MoO3 [I23]; SCAN; ρ$_{calc}$ 4.50 g/cc; vs measured: MoO3 (molybdite, Pnma): density 4.72 g/cm³ (calculated from X-ray cell)
In$_2$CuAu [Amm2, #38]; GGA-PBEsol; ρ$_{calc}$ 10.57 g/cc; mean nearest-neighbour distance 2.757 Å; mean distance d$_{avg}$ of the 13 nearest atoms from the Au site 2.937 Å
MoSi$_2$O$_6$ [C2/m, #12], without spin polarization; r2SCAN+rVV10; ρ$_{calc}$ 3.76 g/cc; cohesive energy per atom 6.27 eV atom⁻¹; N(E$_F$) 0.401 per eV per atom
RbNdTa$_2$O$_6$ [P1, #1]; r²SCAN; ρ$_{calc}$ 6.75 g/cc; decomposition energy (negative if stable) 84 meV atom⁻¹; N(E$_F$) 0.10 per eV per atom
Sc$_2$ZrTiIn$_2$ [P$\bar{3}$m1, #164]; r²SCAN; ρ$_{calc}$ 5.796 g/cc; mean nearest-neighbour distance 2.958 Å; average nearest-neighbor distance around Zr (CN = 14) 3.252 Å; average nearest-neighbor distance around Ti (CN = 14) 3.214 Å
MnZn$_2$Ga$_2$P$_4$ [Cm, #8]; r2SCAN+rVV10; ρ$_{calc}$ 4.33 g/cc; decomposition energy (negative if stable) 67 meV atom⁻¹; cohesive energy per atom 3.37 eV atom⁻¹
Na$_3$LiGa$_3$Ge$_3$O$_{12}$(OH) [R3c, #161]; r²SCAN; ρ$_{calc}$ 3.26 g/cc; decomposition energy (negative if stable) 26 meV atom⁻¹; cohesive energy per atom 4.61 eV atom⁻¹
Sc$_3$TaN$_4$ [Cmmm, #65]; r²SCAN; ρ$_{calc}$ 7.01 g/cc; decomposition energy (negative if stable) 35 meV atom⁻¹; cohesive energy per atom 6.88 eV atom⁻¹; N(E$_F$) 0.21 per eV per atom
amorphous Ta56Hf23Al15Ti6 oxide; r2SCAN+rVV10 (remark: a learned potential made the glass); volumetric mass density 7.325 g/cc; E 109.465 GPa; average cation coordination number 5.645; mean bond length 1.981 Å; formation energy per atom (E$_{form}$) -3.208 eV atom⁻¹
SbAs [R3m]; LDA; ρ$_{calc}$ 6.67 g/cc; decomposition energy (negative if stable) 6 meV atom⁻¹; N(E$_F$) 0.11 per eV per atom; vs measured: SbAs (hexagonal, R-3m): density 6 g/cm³ (298 K)
Ti$_3$CrC [P2$_1$/m, #11]; r²SCAN; ρ$_{calc}$ 4.93 g/cc; decomposition energy (negative if stable) 66 meV atom⁻¹; cohesive energy per atom 5.42 eV atom⁻¹; N(E$_F$) 0.71 per eV per atom
YZn$_4$Ge$_2$ [P6$_3$/mmc, #194]; r²SCAN; ρ$_{calc}$ 6.00 g/cc; decomposition energy (negative if stable) 89 meV atom⁻¹; cohesive energy per atom 2.81 eV atom⁻¹; N(E$_F$) 0.20 per eV per atom